We ran r²SCAN on monoclinic Cs3CuBr2F3 [P2/m, monoclinic] and found that its cell volume V is 245.2 Å³ and its number of formula units Z is 1. When Li2HCl [R-3m] is calculated with r²SCAN, the conventional cell volume (hexagonal axes) is 157.8 Å³, the number of atoms in the cell is 12 and the volume per atom is 13.15 Å³.